DFT results

Formula & Symmetry & System & Method & Remark & Result \\
\hline
double perovskite Ba$_{2}$YSbO$_{6}$ & - & hydrogen interstitial (H$_{\mathrm{i}}$) & HSE06 & - & (-/+) CTL above the VBM 4.08 eV; (-/+) CTL below the CBM 1.64 eV \\
In$_{3}$Al$_{2}$P$_{2}$N$_{2}$As & Pm, no. 6 & +3% [001] uniaxial strain & PET-OMat-S (machine-learned potential) & - & cell volume per atom 20.3 Å³/atom \\
Y3Ir2AgIn3 & P-62m & at 4 GPa & EV93 & - & DOS near E$_{F}$ (about ±0.2 eV) 0.622 states/eV per atom \\
cubic SrZrO$_{3}$(110)/SrMg$_{2}$Sb$_{2}$(0001) junction & - & - & r2SCAN+rVV10 & - & ideal work of separation (W$_{sep}$) 1.02 J m-2; minimum atom–atom distance between film and substrate 1.93 Å; interfacial dipole shift -0.615 eV \\
Nb2Rh2InSb & I-42d & - & PBEsol & - & C$_{33}$ 254.4 GPa; C$_{44}$ 68.14 GPa; Poisson's ratio from the Hill-averaged bulk and shear moduli 0.328; polycrystalline longitudinal sound velocity 5.343 km s⁻¹; polycrystalline shear wave velocity 2.703 km s⁻¹; θ$_{D}$ from elastic constants 337.2 K \\
intermetallic ScHfZnAl & P4mm, no. 99 & - & r2SCAN & - & theoretical band gap E$_{g}$ 0.00 eV \\
C$_{8}$H$_{6}$CdCl$_{2}$N$_{4}$ & Cmcm, no. 63 & - & r2SCAN+rVV10 and r2SCAN & - & vibrational frequency with the highest IR intensity 202 cm^-1; intensity of the strongest infrared line 134 km/mol; sum of infrared (IR) band intensities 1508 km/mol; maximum polar-mode LO frequency ω$_{LO}$ 3231 cm^-1 \\
calcium gallium niobium oxide Ca$_{2}$GaNbO$_{6}$ & C2/m, no. 12 & - & r2SCAN & - & linear pressure coefficient of E$_{g}$ 25.0 meV/GPa; theoretical band gap volume deformation potential -4.57 eV; theoretical rate of change of the minimum vertical gap with the natural logarithm of volume -4.57 eV; K 182 GPa \\
intermetallic Pd$_{2}$Pt$_{2}$NiCu$_{3}$ & P4mm, no. 99 & superlattice with a 1 + 1 repeat & SevenNet-0 (machine-learned potential) & - & cell volume per atom 13.7 Å³/atom \\
Mg$_{2}$BN$_{2}$Cl & Pbca, no. 61 & - & r2SCAN & without LO-TO splitting & maximum zone-center phonon frequency (no LO-TO splitting) 1810 cm^-1 \\
tetragonal HgBeTe₂ & I4̄2d & - & HSE06+D3 & - & net magnetization 0.00 μB/atom \\
hafnium iron gallium boride Hf$_{2}$Fe$_{5}$GaB$_{2}$ & Pbam, no. 55 & - & r2SCAN & - & theoretical band gap E$_{g}$ 0.00 eV \\
Ge0.90625Sn0.09375/Al0.25Ga0.75As on Ge(110) & - & - & HSE06 + SOC & this method failed a lab check: barrier for electrons & electron barrier from Ge$_{0.90625}$Sn$_{0.09375}$ into Al$_{0.25}$Ga$_{0.75}$As 0.315 eV \\
NaSm(SeO$_{3}$)(SeO$_{4}$) & P2$_{1}$/c, no. 14 & - & HSE06 & 4f levels left out & theoretical lowest direct bandgap 5.42 eV \\
calcium silver oxide CaAg$_{2}$O$_{4}$ & I4$_{1}$/a, no. 88 & yttrium atom occupying a calcium lattice site (Y$_{\mathrm{Ca}}$), chemical potential limit: equilibrium with host decomposition phases & r2SCAN with HSE06 band edges & further charges may be stable & defect formation energy at the valence band maximum (q = +1) -1.93 eV \\
LuSBr & Pmmn, no. 59 & electrons & r2SCAN + SOC & - & Seebeck coefficient S at T = 300 K and doping concentration 1e+18 cm⁻³ -498 μV/K; Seebeck coefficient S at T = 300 K and doping concentration 1e+19 cm⁻³ -309 μV/K; Seebeck coefficient S at T = 300 K and doping concentration 1e+20 cm⁻³ -170 μV/K; Seebeck coefficient S at T = 300 K and doping concentration 1e+21 cm⁻³ -83 μV/K \\
intermetallic NpCo$_{2}$ & R3m, no. 160 & - & r2SCAN & - & real relative permittivity (n² − k²) at 633 nm 2.9; imaginary part of the dielectric function at 633 nm 32 \\
monoclinic ScTaIr₂ & Pm & - & r2SCAN & - & formation energy from the elements -0.80 eV atom⁻¹ \\
AgAuO2 & P21/c & - & HSE06 + SOC & - & thermopower S (undoped, T = 900 K) -427 μV/K \\
CsCuS4 & P212121 & As on S's site, site 4a at 0.15 0.36 0.85 & r2SCAN+rVV10 with HSE06 band edges & - & spectral width of the emission at T = 300 K (h⁺ capture, initial q = -1) 0.29 eV \\
intermetallic MgPt$_{2}$Al & Fm$\bar{3}$m, no. 225 & - & r2SCAN & - & Pt-5d N(E$_{F}$) per eV per Pt atom 0.34; Al-3p N(E$_{F}$) per eV per Al atom 0.38 \\
intermetallic Hf$_{2}$Pd$_{5}$Pt$_{5}$ & C2/m, no. 12 & - & r2SCAN & - & σ$_{abs}$/V for a small spherical nanoparticle in water at λ = 400–700 nm 12 μm²/μm³; σ$_{abs}$/V for a small spherical nanoparticle in water at λ = 700–1350 nm 4.1 μm²/μm³ \\
yttrium cobalt ruthenium boride Y$_{2}$Co$_{3}$Ru$_{3}$B$_{4}$ & P2/m, no. 10 & - & r2SCAN & - & resistivity–mean free path product along the worst axis 23.8 ×10⁻¹⁶ Ω m²; transport spin polarisation 4 % \\
CsCl-type ErZn & - & - & r2SCAN & - & cell volume per atom 21.6 Å³/atom \\